Within r²SCAN, a neutral In interstitial in CsYIn2Br6 (space group R3) (30-atom cell) is found to have a maximum change in position of a host atom of 1.074 Å.
Within r2SCAN+rVV10, Fd-3m TiW(100) [bcc (100)] on P-3m1 HfS2(0001) (remark: this method failed a lab check: work of separation) is found to have a work of separation per unit area of 2.02 J/m^2.
tetragonal Pt$_{4}$Ca$_{2}$LiSi$_{3}$ (space group P-4m2) was studied in r²SCAN, where its N(E$_{F}$) equals 0.50 per eV per atom.
orthorhombic Au$_{3}$Ba$_{6}$O (space group Cmc2$_{1}$) was studied in r²SCAN (remark: metallic, and in good metals electrons carry most of the heat), where its B/G equals 2.68, its longitudinal speed of sound equals 2.38 km/s, its transverse elastic wave velocity v$_{t}$ equals 1.19 km/s, its v$_{m}$ equals 1.33 km/s, its Θ$_{D}$ equals 116 K and its κ$_{min}$ equals 0.23 W m-1 K-1.
monoclinic Sm$_{2}$LaCs$_{3}$S$_{6}$ (space group C2/m) was studied in r2SCAN+rVV10 shifted to the HSE06 gap, where its long-wavelength refractive index equals 2.17, its electronic part of the relative permittivity (ε$_{el}$) equals 4.69, its index of refraction at 589 nm equals 2.27, its long-wavelength Δn equals 0.072, its birefringence at 589 nm equals 0.091 and its constringence equals 14.
Within r²SCAN, monoclinic Ag$_{6}$PdY$_{2}$ (space group C2/m) is found to have an average QTAIM charge of Y of 1.69 e, an average QTAIM charge of Pd of -0.92 e and an average QTAIM charge of Ag of -0.41 e.
Within rSCAN, tetragonal RhEuGe$_{3}$ (space group I4mm) is found to have a maximum atom-resolved spin moment of 6.432 Bohr magnetons.
monoclinic LiUO$_{5}$B (space group P2$_{1}$/c) was studied in r²SCAN, where its rms displacement of B along the a axis at 298 K equals 0.095 Å, its rms displacement u$_{rms}$ of B along [010] at T = 298 K equals 0.082 Å, its root-mean-square displacement of boron along the c axis at 298 K equals 0.072 Å, its rms displacement of O along the a axis at 298 K equals 0.115 Å, its rms displacement u$_{rms}$ of O along [010] at T = 298 K equals 0.103 Å and its root-mean-square displacement of oxygen along the c axis at 298 K equals 0.104 Å.
Within r2SCAN+U, rhombohedral CrY$_{3}$O$_{6}$ (space group R-3) is found to have a cell volume per atom of 13.4 Å3/atom.
Ge substituting for Al in Ag2ZnAlTe4 (space group I-4) (1 in 4) was studied in r²SCAN, where its average DOS within approximately ±0.4 eV of the Fermi level equals 0.467 states/eV per atom.
Within r²SCAN, tetragonal Pt$_{3}$LaB (space group P4mm) is found to have an elastic stiffness constant C$_{11}$ of 248 GPa, an elastic stiffness constant C$_{12}$ of 152 GPa, an elastic stiffness constant C$_{13}$ of 133 GPa, an elastic stiffness constant C$_{33}$ of 253 GPa, an elastic stiffness constant C$_{44}$ of 56.8 GPa and an elastic stiffness constant C$_{66}$ of 103 GPa.
Within r²SCAN, orthorhombic CuPd$_{4}$V (space group Pmmm) is found to have a size of the Cu NMR quadrupolar coupling C$_{Q}$ of 4.38 MHz and a position of the highest-frequency peak in the copper NQR spectrum of 2.35 MHz.
Within r²SCAN, monoclinic ZnCaF$_{5}$ (space group C2/c) is found to have a N(E$_{F}$) of 0.23 per eV per atom.
wurtz-stannite SnCdLi$_{2}$S$_{4}$ was studied in r²SCAN, where its centre of gravity of the occupied S 3p states with respect to the top of the valence band equals -1.53 eV.
Sc4Ru3Ga (space group R-3m) was studied in r²SCAN, where its plasma frequency equals 3.87 eV, its RMS Fermi velocity equals 4.46 ×10⁵ m/s, its bulk resistivity × electron mean free path equals 15.4 ×10⁻¹⁶ Ω m², its lowest free-carrier plasma energy equals 3.78 eV, its highest plasma frequency ω$_{p}$ in any direction equals 3.92 eV and its resistivity × MFP along the best axis equals 15.2 ×10⁻¹⁶ Ω m².
Within r²SCAN, Na2PtTe2 (space group Cmc21) is found to have a harmonic mean of the directional hole effective masses of 0.774 m₀.
Within r2SCAN shifted to the HSE06 gap, Cs3NaMo2O8 (space group P-3m1) is found to have a long-wavelength refractive index of 1.78, an electronic part of the relative permittivity (ε$_{el}$) of 3.17, an index of refraction at 589 nm of 1.81, a long-wavelength Δn of 0.027, a birefringence at 589 nm of 0.028 and a constringence of 37.
tetragonal V$_{2}$YGdO$_{8}$ (space group I-4m2) was studied in r²SCAN, where its root-mean-square displacement of Gd along one axis at 0 K equals 0.031 Å, its root-mean-square displacement of Y along one axis at 0 K equals 0.036 Å, its root-mean-square displacement of V along one axis at 0 K equals 0.037 Å and its root-mean-square displacement of O along one axis at 0 K equals 0.061 Å.
tetragonal Cu$_{2}$YKO$_{4}$ (space group P4/mmm) was studied in r2SCAN+U, where its electric field gradient V$_{zz}$ at K equals -3.12 ×10²¹ V/m², its asymmetry parameter of the electric field gradient at K equals 0.00, its size of the K NMR quadrupolar coupling C$_{Q}$ equals 4.55 MHz, its position of the highest-frequency peak in the potassium NQR spectrum equals 2.28 MHz, its electric field gradient V$_{zz}$ at Y equals -2.12 ×10²¹ V/m² and its asymmetry parameter of the electric field gradient at Y equals 0.00.
Within r²SCAN, Ca2Zn3GaAl4 (space group P-4m2) is found to have a volume-specific absorption cross-section σ$_{abs}$/V of a small sphere in H₂O (400–700 nm) of 10 μm²/μm³ and a volume-specific absorption cross-section σ$_{abs}$/V of a small sphere in H₂O (700–1350 nm) of 5.9 μm²/μm³.
Within r²SCAN, the (001) surface of CuAu-ordered GaAlAs2 (space group P-4m2) (ending in half a plane of Ga over As) is found to have a surface formation energy of 0.95 J/m^2.
Within r2SCAN+rVV10, CuAlTe$_{2}$(103)/Si(100), fit 2 is found to have a shortest interatomic distance across the interface of 2.40 Å and an interface dipole barrier of 0.405 eV.
tetragonal Sn$_{5}$As$_{4}$P (space group I4/mmm) was studied in r²SCAN, where its average QTAIM charge of Sn equals 0.78 e, its average QTAIM charge of As equals -0.74 e and its average QTAIM charge of P equals -0.92 e.
Within r²SCAN, Tb(OH)2Cl (space group P21/m) is found to have an electron effective mass parallel to the layers of 1.2 m₀, a m*$_{DOS}$ (electrons) of 1.1 m₀, a conduction-band effective DOS at 300 K of 2.8e+19 cm⁻³, an energy distance from the lowest conduction band to the next of 0.77 eV, a m$_{h}$* of 1.7 m₀ and an in-plane m$_{h}$* of 1.3 m₀.
cubic ZnFeMnW (space group F-43m) was studied in WC, where its formation energy equals 0.05 eV/atom.
tetragonal Cd$_{4}$SnSe$_{5}$ (space group I-4) was studied in HSE, where its formation energy equals -0.62 eV/atom.
YZn(100)/Pd$_{3}$P$_{2}$S$_{8}$(0001) was studied in r2SCAN+rVV10, where its shortest interatomic distance across the interface equals 2.19 Å and its interface dipole barrier equals -1.13 eV.
Within r²SCAN, tetragonal Ni$_{12}$TiGe$_{3}$ (space group P4/mmm) is found to have an average QTAIM charge of Ti of 1.46 e, an average QTAIM charge of Ni of -0.17 e and an average QTAIM charge of Ge of 0.21 e.
monoclinic Rh$_{6}$NiCr$_{2}$ (space group C2/m) was studied in r²SCAN, where its electric field gradient V$_{zz}$ at Cr equals -1.00 ×10²¹ V/m², its asymmetry parameter of the electric field gradient at Cr equals 0.40, its size of the Cr NMR quadrupolar coupling C$_{Q}$ equals 3.62 MHz, its position of the highest-frequency peak in the chromium NQR spectrum equals 1.86 MHz, its electric field gradient V$_{zz}$ at Ni equals -1.73 ×10²¹ V/m² and its asymmetry parameter of the electric field gradient at Ni equals 0.38.
monoclinic AlHgNaCl$_{6}$ (space group C2) was studied in HSE, where its calculated minimum direct band gap equals 5.03 eV, its calculated band gap with SOC equals 4.84 eV and its calculated E$_{g}$^dir (with SOC) equals 5.02 eV.
The (0 0 1) surface of triclinic Mn$_{3}$Pr$_{2}$Sb$_{4}$S$_{12}$ (space group P-1) (terminated by Sb (out of SbS), with S, S, S, Sb, Pr, S, S, Mn, S, S, Pr, Sb, S, S, S, Mn, SbS and SbS beneath, from the bulk band edges) was studied in r²SCAN (remark: 4f levels left out), where its surface ionization potential equals 4.27 eV.
ScIrPdSn (space group F-43m) was studied in r²SCAN, where its elastic stiffness constant C$_{11}$ equals 179 GPa, its elastic stiffness constant C$_{12}$ equals 160 GPa and its elastic stiffness constant C$_{44}$ equals 77.8 GPa.